{"formula": "PtAg2Br6", "sg": "P-3", "xc": "r²SCAN+rVV10", "conventional cell volume (Z = 1) [Å³]": 249.7, "volume per atom [Å³]": 27.74}
{"formula": "ScRbO2", "sg": "P63/mmc", "xc": "r2SCAN meta-GGA", "cell volume [Å³]": 117.0, "number of atoms in the cell": 8, "volume per atom [Å³]": 14.62}
{"formula": "ZrHf2C3", "sg": "P21/m", "xc": "MACE-MPA-0 (machine-learned potential)", "unit cell volume [Å³]": 153.5, "number of atoms in the cell": 12}
{"formula": "spinel TiS2", "xc": "PET-OMAD-S (machine-learned potential)", "cell volume (48 atoms) [Å³]": 885.8, "volume per atom [Å³]": 18.45}